gamma-lithium iron dioxide [I4_1/amd] was studied in a learned potential, quasi-harmonic to first order, on a structure that the potential relaxed and DFT didn't, where its mean linear thermal expansion at 300 K by a learned potential equals 14.6 10⁻⁶/K, its mean Grüneisen parameter at 300 K by a learned potential equals 1.57, its thermal pressure coefficient at 300 K by a learned potential equals 5.63 MPa/K, its thermal expansion along a at 300 K by a learned potential equals 6.5 10⁻⁶/K, its thermal expansion along b at 300 K by a learned potential equals 6.5 10⁻⁶/K and its thermal expansion along c at 300 K by a learned potential equals 30.7 10⁻⁶/K.

Within a learned potential, quasi-harmonic to first order, on a structure that the potential relaxed and DFT didn't, BeLaC5 [Amm2] is found to have a mean linear thermal expansion at 300 K by a learned potential of 4.9 10⁻⁶/K, a mean linear thermal expansion from 300 to 1000 K by a learned potential of 6.1 10⁻⁶/K, a mean Grüneisen parameter at 300 K by a learned potential of 0.92, a thermal pressure coefficient at 300 K by a learned potential of 1.72 MPa/K, a thermal expansion along a at 300 K by a learned potential of 13.5 10⁻⁶/K and a thermal expansion along b at 300 K by a learned potential of 1.6 10⁻⁶/K.

Within a learned potential, quasi-harmonic to first order, on a structure that the potential relaxed and DFT didn't, Ga7Zn2Pd4Li5 [P-3m1] is found to have a mean linear thermal expansion at 300 K by a learned potential of 23.8 10⁻⁶/K, a mean Grüneisen parameter at 300 K by a learned potential of 2.19, a thermal pressure coefficient at 300 K by a learned potential of 5.86 MPa/K, a thermal expansion along a at 300 K by a learned potential of 24.4 10⁻⁶/K, a thermal expansion along b at 300 K by a learned potential of 24.4 10⁻⁶/K and a thermal expansion along c at 300 K by a learned potential of 22.4 10⁻⁶/K.

SnCdNa2Se4 [P2/m] was studied in PET-OMAD, quasi-harmonic to first order (on a structure that the potential relaxed and DFT didn't), where its mean linear thermal expansion at 300 K by a learned potential equals 22.3 10⁻⁶/K and its mean Grüneisen parameter at 300 K by a learned potential equals 1.50.

ordered Hf0.25Zr0.5Ti0.25 [P-6m2] was studied in PET-OMAD, quasi-harmonic to first order (on a structure that the potential relaxed and DFT didn't), where its mean linear thermal expansion at 300 K by a learned potential equals 6.5 10⁻⁶/K, its mean linear thermal expansion from 300 to 1000 K by a learned potential equals 6.7 10⁻⁶/K, its mean Grüneisen parameter at 300 K by a learned potential equals 0.95, its thermal expansion along a at 300 K by a learned potential equals 8.7 10⁻⁶/K, its thermal expansion along b at 300 K by a learned potential equals 8.7 10⁻⁶/K and its thermal expansion along c at 300 K by a learned potential equals 2.0 10⁻⁶/K.

Within PET-OMAD, quasi-harmonic to first order, on a structure that the potential relaxed and DFT didn't, Zn2Cu3Li [P-3m1] is found to have a mean linear thermal expansion at 300 K by a learned potential of 22.9 10⁻⁶/K, a thermal expansion along a at 300 K by a learned potential of 24.0 10⁻⁶/K, a thermal expansion along b at 300 K by a learned potential of 24.0 10⁻⁶/K and a thermal expansion along c at 300 K by a learned potential of 20.7 10⁻⁶/K.

Within PET-OMAD, quasi-harmonic to first order (on a structure that the potential relaxed and DFT didn't), AuCaAs [P-62m] is found to have a mean linear thermal expansion at 300 K by a learned potential of 22.3 10⁻⁶/K, a mean Grüneisen parameter at 300 K by a learned potential of 2.78, a thermal expansion along a at 300 K by a learned potential of 21.0 10⁻⁶/K, a thermal expansion along b at 300 K by a learned potential of 21.0 10⁻⁶/K and a thermal expansion along c at 300 K by a learned potential of 24.7 10⁻⁶/K.

Within PET-OMAD, quasi-harmonic to first order (on a structure that the potential relaxed and DFT didn't), Os3Nb [P6_3/mmc] is found to have a mean linear thermal expansion at 300 K by a learned potential of 8.3 10⁻⁶/K, a mean linear thermal expansion from 300 to 1000 K by a learned potential of 8.6 10⁻⁶/K, a thermal expansion along a at 300 K by a learned potential of 5.8 10⁻⁶/K, a thermal expansion along b at 300 K by a learned potential of 5.8 10⁻⁶/K and a thermal expansion along c at 300 K by a learned potential of 13.3 10⁻⁶/K.

Within PET-OMat, quasi-harmonic to first order, on a structure that the potential relaxed and DFT didn't, Ni4LiO5 [I4/m] is found to have a mean linear thermal expansion at 300 K by a learned potential of 16.5 10⁻⁶/K, a thermal expansion along a at 300 K by a learned potential of 13.4 10⁻⁶/K, a thermal expansion along b at 300 K by a learned potential of 13.4 10⁻⁶/K and a thermal expansion along c at 300 K by a learned potential of 22.8 10⁻⁶/K.

Within PET-OMAD, quasi-harmonic to first order, on a structure that the potential relaxed and DFT didn't, Y5Ge3 [P6_3/mcm] is found to have a mean linear thermal expansion at 300 K by a learned potential of 10.3 10⁻⁶/K, a mean linear thermal expansion from 300 to 1000 K by a learned potential of 10.6 10⁻⁶/K, a thermal expansion along a at 300 K by a learned potential of 10.0 10⁻⁶/K and a thermal expansion along b at 300 K by a learned potential of 10.0 10⁻⁶/K.

Ru3Ni2La5 [I2_13] was studied in a learned potential, quasi-harmonic to first order, on a structure that the potential relaxed and DFT didn't, where its mean linear thermal expansion at 300 K by a learned potential equals 9.7 10⁻⁶/K, its mean linear thermal expansion from 300 to 1000 K by a learned potential equals 9.8 10⁻⁶/K, its mean Grüneisen parameter at 300 K by a learned potential equals 1.20, its thermal pressure coefficient at 300 K by a learned potential equals 2.13 MPa/K, its thermal expansion along a at 300 K by a learned potential equals 9.7 10⁻⁶/K and its thermal expansion along b at 300 K by a learned potential equals 9.7 10⁻⁶/K.

Within a learned potential, quasi-harmonic to first order, on a structure that the potential relaxed and DFT didn't, RhPSe [P2_13] is found to have a mean linear thermal expansion at 300 K by a learned potential of 6.1 10⁻⁶/K, a mean linear thermal expansion from 300 to 1000 K by a learned potential of 6.7 10⁻⁶/K, a mean Grüneisen parameter at 300 K by a learned potential of 1.37, a thermal pressure coefficient at 300 K by a learned potential of 3.06 MPa/K, a thermal expansion along a at 300 K by a learned potential of 6.1 10⁻⁶/K and a thermal expansion along b at 300 K by a learned potential of 6.1 10⁻⁶/K.

SrBa2Si3O9 [P-1] was studied in a learned potential, quasi-harmonic to first order, on a structure that the potential relaxed and DFT didn't, where its mean linear thermal expansion at 300 K by a learned potential equals 6.5 10⁻⁶/K, its mean linear thermal expansion from 300 to 1000 K by a learned potential equals 7.5 10⁻⁶/K, its mean Grüneisen parameter at 300 K by a learned potential equals 0.74 and its thermal pressure coefficient at 300 K by a learned potential equals 1.43 MPa/K.

copper difluoride (CuF2) [Pbca] was studied in a learned potential, quasi-harmonic to first order, on a structure that the potential relaxed and DFT didn't, where its mean linear thermal expansion at 300 K by a learned potential equals 20.6 10⁻⁶/K, its mean Grüneisen parameter at 300 K by a learned potential equals 1.16, its thermal pressure coefficient at 300 K by a learned potential equals 3.71 MPa/K, its thermal expansion along a at 300 K by a learned potential equals 4.3 10⁻⁶/K, its thermal expansion along b at 300 K by a learned potential equals 13.6 10⁻⁶/K and its thermal expansion along c at 300 K by a learned potential equals 43.8 10⁻⁶/K.

TbPd2P2 [I4/mmm] was studied in a learned potential, quasi-harmonic to first order, on a structure that the potential relaxed and DFT didn't, where its mean linear thermal expansion at 300 K by a learned potential equals 14.2 10⁻⁶/K, its mean Grüneisen parameter at 300 K by a learned potential equals 2.64, its thermal pressure coefficient at 300 K by a learned potential equals 6.26 MPa/K, its thermal expansion along a at 300 K by a learned potential equals 10.1 10⁻⁶/K, its thermal expansion along b at 300 K by a learned potential equals 10.1 10⁻⁶/K and its thermal expansion along c at 300 K by a learned potential equals 22.2 10⁻⁶/K.

Mn2LuB6 [Immm] was studied in a learned potential, quasi-harmonic to first order, on a structure that the potential relaxed and DFT didn't, where its mean linear thermal expansion at 300 K by a learned potential equals 6.3 10⁻⁶/K, its mean linear thermal expansion from 300 to 1000 K by a learned potential equals 8.3 10⁻⁶/K, its mean Grüneisen parameter at 300 K by a learned potential equals 1.33, its thermal pressure coefficient at 300 K by a learned potential equals 4.02 MPa/K, its thermal expansion along a at 300 K by a learned potential equals 4.1 10⁻⁶/K and its thermal expansion along b at 300 K by a learned potential equals 11.4 10⁻⁶/K.

Within a learned potential, quasi-harmonic to first order, on a structure that the potential relaxed and DFT didn't, CuLa2CsSe4 [Cmcm] is found to have a mean linear thermal expansion at 300 K by a learned potential of 14.1 10⁻⁶/K, a mean linear thermal expansion from 300 to 1000 K by a learned potential of 14.4 10⁻⁶/K, a mean Grüneisen parameter at 300 K by a learned potential of 1.43, a thermal pressure coefficient at 300 K by a learned potential of 1.93 MPa/K, a thermal expansion along a at 300 K by a learned potential of 14.7 10⁻⁶/K and a thermal expansion along b at 300 K by a learned potential of 10.2 10⁻⁶/K.

ULi4O5 [I4/m] was studied in PET-OMat, quasi-harmonic to first order, on a structure that the potential relaxed and DFT didn't, where its mean linear thermal expansion at 300 K by a learned potential equals 24.4 10⁻⁶/K, its thermal expansion along a at 300 K by a learned potential equals 32.3 10⁻⁶/K, its thermal expansion along b at 300 K by a learned potential equals 32.3 10⁻⁶/K and its thermal expansion along c at 300 K by a learned potential equals 8.5 10⁻⁶/K.

Within a learned potential, quasi-harmonic to first order, on a structure that the potential relaxed and DFT didn't, β-iron(III) molybdate is found to have a mean linear thermal expansion at 300 K by a learned potential of 1.5 10⁻⁶/K, a mean linear thermal expansion from 300 to 1000 K by a learned potential of 2.8 10⁻⁶/K, a mean Grüneisen parameter at 300 K by a learned potential of 0.08, a thermal pressure coefficient at 300 K by a learned potential of 0.15 MPa/K, a thermal expansion along a at 300 K by a learned potential of 4.8 10⁻⁶/K and a thermal expansion along b at 300 K by a learned potential of 5.6 10⁻⁶/K. As measured, it has a linear thermal expansion coefficient of -14.82 10⁻⁶/K (orthorhombic, above the phase transition, bulk dilatometric value, thermodilatometry).

Within PET-OMat, quasi-harmonic to first order (on a structure that the potential relaxed and DFT didn't), Zn4Ag2NiCa2 [Cm] is found to have a mean linear thermal expansion at 300 K by a learned potential of 21.6 10⁻⁶/K and a mean Grüneisen parameter at 300 K by a learned potential of 1.86.